Calculated properties

At the PBE+D3(BJ) level, CdCl2 [P-4m2] shows a unit cell volume of 85.61 Å³, a number of atoms in the cell of 3 and a volume per atom of 28.54 Å³. According to GAM, Sr2CaCu3O6 [C2/m] has a unit cell volume (Z = 2) of 327.3 Å³. According to GGA-PBEsol, orthorhombic Ir4CuNi3 [Fmm2] has a unit cell volume (32 atoms) of 401.7 Å³ and a volume per atom of 12.55 Å³. According to MACE-MPA-0 (machine-learned potential), hexagonal Mo3Mn3Pt2 [P-6m2] has a unit cell volume of 118.3 Å³, a number of atoms in the cell of 8 and a volume per atom of 14.79 Å³. At the PET-OMAD-S (machine-learned potential) level, monoclinic W3NbSi8 [P2/m] shows a unit cell volume of 163.4 Å³ and a number of formula units Z of 1. At the GGA-PBEsol level, triclinic ordered Mg0.25Cd0.5Zn0.25Te0.25S0.75 [P1] shows a unit cell volume (8 atoms) of 198.6 Å³. At the r2SCAN+rVV10 level, tetragonal Ga2GeSe [I-42d] shows a unit cell volume (Z = 4) of 375.7 Å³. According to PET-MAD-S 1.6 (machine-learned potential), monoclinic Fr6H2Br3F [Cm] has a unit cell volume of 954.2 Å³, a number of atoms in the cell of 24 and a volume per atom of 39.76 Å³. According to PET-OMat-S (machine-learned potential), tetragonal NiCu3 [I4/mmm] has a unit cell volume of 183.6 Å³, a number of atoms in the cell of 16 and a volume per atom of 11.47 Å³. At the GGA-PBEsol level, tetragonal CaMg2NAs [P4/mmm] shows a unit cell volume of 84.63 Å³ and a number of atoms in the cell of 5. According to MACE-MPA-0 (machine-learned potential), trigonal Ga3NAs2 [P3m1] has a unit cell volume of 117.3 Å³ and a number of atoms in the cell of 6. According to PET-OMat-S (machine-learned potential), monoclinic CrFe4 [C2/m] has a unit cell volume of 114.1 Å³, a number of formula units Z of 2 and a volume per atom of 11.41 Å³. At the r²SCAN level, tetragonal Ta3Mn4Al [P4/mmm] shows a unit cell volume (Z = 1) of 116.6 Å³. At the r²SCAN level, monoclinic Ag2AlInO4 [C2/m] shows a unit cell volume of 205.6 Å³, a number of formula units Z of 2 and a volume per atom of 12.85 Å³. At the r2SCAN+U+rVV10 level, monoclinic MoB2O6 [P2/c] shows a unit cell volume (Z = 2) of 196.7 Å³. According to PET-OMat-S+D3(BJ) (machine-learned potential), BiSbSe3 [R3m] has a unit cell volume (hexagonal axes) of 410.5 Å³, a number of formula units Z of 3 and a volume per atom of 27.37 Å³.